compound & space group & method & result \\
\hline
MgRh2IrSnGe & Pnma & DFT-r2SCAN & volume of the conventional unit cell (Z = 4) 394.6 Å³ \\
BeMg$_3$O$_4$ & P6$_3$mc, hexagonal & DFT-r2SCAN & unit cell volume (Z = 2) 166.5 Å³; volume per atom 10.40 Å³ \\
ClRhS & F-43m, cubic & DFT-r2SCAN & volume of the conventional unit cell (48 atoms) 1013 Å³ \\
CaCr2F12 & R-3 & r2SCAN+rVV10 & unit-cell volume (hexagonal axes) 581.0 Å³; number of formula units Z 3 \\
FeCo3Ni4 & Amm2 & DFT-r2SCAN & cell volume (16 atoms) 171.7 Å³ \\
W5O12 & P213 & DFT-HSE06 & cell volume V 1291 Å³; number of atoms in the cell 68; volume per atom 18.99 Å³ \\
CsCl-type YZn & - & DFT-PBE & unit-cell volume (2 atoms) 46.13 Å³ \\
GeSc$_2$Te$_4$ & R3m, rhombohedral & optB88-vdW & conventional cell volume (hexagonal axes) 645.0 Å³; number of atoms in the cell 21 \\